monoclinic CaMnS<sub>2</sub>O<sub>8</sub> (C2/m) / r2SCAN+U / elastic tensor component C<sub>44</sub>: 53.0 GPa / elastic tensor component C<sub>55</sub>: 36.1 GPa / elastic tensor component C<sub>66</sub>: 21.0 GPa / elastic tensor component C<sub>15</sub>: -8.7 GPa / elastic tensor component C<sub>25</sub>: 0.0 GPa / elastic tensor component C<sub>35</sub>: 2.1 GPa
orthorhombic Ag<sub>5</sub>MgBa<sub>12</sub> (Immm) / r2SCAN meta-GGA / ⟨V<sub>Bader</sub>⟩(Ba): 42.1 Å3 / ⟨V<sub>Bader</sub>⟩(Mg): 70.0 Å3 / ⟨V<sub>Bader</sub>⟩(Ag): 45.9 Å3
tetragonal Ni<sub>5</sub>MnSe (P4/mmm) / r2SCAN meta-GGA / mean atoms-in-molecules (AIM) charge on Mn: 0.72 e / mean atoms-in-molecules (AIM) charge on Ni: -0.04 e / mean atoms-in-molecules (AIM) charge on Se: -0.51 e
hexagonal Cu<sub>3</sub>Pd<sub>2</sub>Y (P6/mmm) / r2SCAN meta-GGA / shortest Cu–Cu distance: 2.53 Å / distance between the nearest palladium and copper atoms: 2.59 Å / distance between the nearest yttrium and palladium atoms: 2.92 Å
NiSi<sub>2</sub>(110) [Fm-3m] on a LuNbO<sub>4</sub>(010) [C2/c] substrate / r2SCAN+rVV10 (remark: this method failed a lab check: work of separation) / ideal work of separation (W<sub>sep</sub>): 0.26 J/m^2
trigonal Zn<sub>2</sub>CaSb<sub>2</sub> (P-3m1), Sb-site O / HSE06 hybrid DFT (remark: further charges may be stable) / (0/-) level relative to the valence band maximum: 0.00 eV / (0/-) level's depth below the conduction band minimum: 0.50 eV
Cd3N (P-6m2) / HSE06 hybrid DFT / DOS near E<sub>F</sub> (about ±0.2 eV): 0.375 states/eV per atom / average Fermi velocity: 7.010 10⁵ m/s
orthorhombic Al<sub>2</sub>AuBa (Cmcm) / r2SCAN meta-GGA / phonon energy ħω below which 50% of the resistivity ρ(77 K) arises: 10 meV
orthorhombic SnBeN<sub>2</sub> (Pna2<sub>1</sub>), 600 K / r2SCAN meta-GGA / ω at 50% κ<sub>ph</sub> accumulation: 76 1/cm / ω at 90% κ<sub>ph</sub> accumulation: 190 1/cm
La3YTe6 (Pnnm) / r2SCAN+rVV10 / E(VB) − E(VB−1): 0.08 eV
monoclinic VCe<sub>2</sub>K<sub>2</sub>S<sub>6</sub> (C2/m) / r2SCAN+rVV10 / on-site magnetic moment m_Ce: 0.36 μ_B / on-site magnetic moment m_V: 2.07 μ_B
tetragonal strontium magnesium molybdate, antisite Sr on the Mg sublattice / HSE06 hybrid DFT / (+/0) level relative to the valence band maximum: 0.84 eV / (+/0) level's depth below the conduction band minimum: 2.71 eV
HgCdS2 (R3m), at 300 K / r2SCAN+rVV10 / phonon thermal conductivity along the a axis: 1.4 W/m-K / lattice thermal conductivity κ<sub>l</sub> in the b direction: 1.4 W/m-K / lattice thermal conductivity along the c axis: 0.87 W/m-K
orthorhombic CuBaH<sub>3</sub> (Cmc2<sub>1</sub>) / r2SCAN meta-GGA / E(VB) − E(VB−1): 0.15 eV
orthorhombic CuLiNa<sub>2</sub>Br<sub>5</sub> (Cmc2<sub>1</sub>) / r2SCAN+U+rVV10 / Li-site V<sub>zz</sub>: -0.04 ×10²¹ V/m² / electric field gradient asymmetry η at the lithium nucleus: 0.39 / absolute value of the nuclear quadrupole coupling constant of lithium: 0.039 MHz / highest nuclear quadrupole resonance frequency of lithium: 0.020 MHz / Cu-site V<sub>zz</sub>: 14.9 ×10²¹ V/m² / electric field gradient asymmetry η at the copper nucleus: 0.28
triclinic Cr(C<sub>3</sub>H<sub>6</sub>O)<sub>2</sub>(SCN)<sub>2</sub> (P-1) / r2SCAN+rVV10 / hole eff. mass (a direction): 1.8 m0
Ca10(PO4)6S (P-3) / HSE06 hybrid DFT / computed direct gap E<sub>g</sub>^dir: 5.20 eV
a-Ga<sub>0.8</sub>Ti<sub>0.2</sub>O<sub>1.6</sub> gate dielectric on GaN / r2SCAN with hybrid band edges (remark: a learned potential made the glass; this method failed a lab check: barrier for electrons) / conduction-band offset ΔE<sub>c</sub> (Ga<sub>0.8</sub>Ti<sub>0.2</sub>O<sub>1.6</sub> relative to GaN): 0.896 eV
monoclinic Ag<sub>8</sub>TaZr (C2/m) / DFT-LDA / atomic volume: 16.6 Å^3/atom
NaCd2PuO6 (R3) / r2SCAN+U / depth of the other spin channel's band edge below the valence band maximum: 0.05 eV / width of the fully spin-polarized energy window above the CBM: 0.26 eV
triclinic copper(II) arsenate (P-1) / r2SCAN meta-GGA / K/G: 1.74 / longitudinal sound velocity: 4.87 km s⁻¹ / transverse sound velocity: 2.77 km s⁻¹ / v<sub>m</sub>: 3.08 km s⁻¹ / θ<sub>D</sub>: 402 K / theoretical minimum κ<sub>L</sub>: 1.1 W/m-K
HgPSe2S (P-1) / r2SCAN+rVV10 / electron DOS mass m<sub>de</sub>: 0.50 m0 / effective density of states in the conduction band at room temperature: 8.9e+18 cm^-3 / energy difference between the first and second conduction bands: 0.77 eV / m<sub>h</sub>*: 0.81 m0 / density of states effective mass of holes: 0.89 m0 / valence band effective density of states N<sub>v</sub> at room temperature: 2.1e+19 cm^-3
orthorhombic TbCsSiS<sub>4</sub> (P2<sub>1</sub>2<sub>1</sub>2<sub>1</sub>), 300 K / r2SCAN+rVV10 / phonon thermal conductivity along the a axis: 1.0 W/m-K / lattice thermal conductivity κ<sub>l</sub> in the b direction: 1.6 W/m-K / lattice thermal conductivity along the c axis: 0.53 W/m-K
orthorhombic Mo<sub>2</sub>WTi<sub>3</sub>B<sub>4</sub> (Amm2) / PBEsol+DMFT at 600 K with a fixed double counting, paramagnetic / band gap of the paramagnetic state from DMFT: 0.0 eV / DMFT quasiparticle mass enhancement m*/m<sub>b</sub>: 1.10 / DMFT-calculated electronic heat capacity coefficient per f.u.: 9.4 mJ/(mol K²) / maximum root-mean-square z component of the instantaneous local moment in DMFT: 1.72 μ_B / largest long-time local moment (z component, paramagnetic DMFT): 0.10 μ_B
hexagonal ordered W<sub>0.5</sub>Mo<sub>0.5</sub>Se<sub>2</sub> (P-6m2) / r2SCAN+rVV10 shifted to the HSE06 gap / computed absorption threshold measured from the band-gap energy: 0.45 eV / direct optical absorption onset E<sub>onset</sub> at 10 μm⁻¹: 1.99 eV / α at 589 nm (direct transitions only): 13 per μm / photovoltaic efficiency limit of a 0.5 μm film from direct optical transitions: 18.4 %
fluorite calcium fluoride, complex of F-site O and Ca-site La / HSE06 hybrid DFT (remark: the host may rearrange around La_Ca–O_F(-2); the host may rearrange around La_Ca(-2); some electrons of La_Ca(-2) may be the host's own; a lower state of La_Ca(-2) may be missing) / E<sub>b</sub> for Fermi energy at the conduction band edge (positive if bound): -0.04 eV
CuAu-ordered copper indium sulfide, (001)-plane biaxial strain: +1.6% / rMS-RPBEl / elastic strain energy: 1.948 meV atom⁻¹ / average in-plane stress (tensile positive): 1.127 GPa
orthorhombic uranium diarsenide (Pnma) / r2SCAN meta-GGA / magnetic polarization J: 0.36 T / spin polarization at the Fermi level: 68 %
monoclinic Mn<sub>2</sub>Ba<sub>2</sub>P<sub>2</sub>N (C2/m) / r2SCAN meta-GGA / mean atoms-in-molecules (AIM) charge on Ba: 1.33 e / mean atoms-in-molecules (AIM) charge on Mn: 0.93 e / mean atoms-in-molecules (AIM) charge on P: -1.46 e / mean atoms-in-molecules (AIM) charge on N: -1.60 e
tetragonal GaPdZr<sub>4</sub> (I422) / r2SCAN meta-GGA / interband imaginary permittivity ε″ at 3 eV: 12 / interband imaginary permittivity ε″ at 5 eV: 9.3
monoclinic InLiTeSe (Cc) / r2SCAN+rVV10 / E(VB) − E(VB−1): 0.15 eV
orthorhombic PtCoRuNb (Pmmm), ε<sub>biax</sub> = +3% in the (001) plane, all other strains zero / WC / computed band-gap energy: 0.00 eV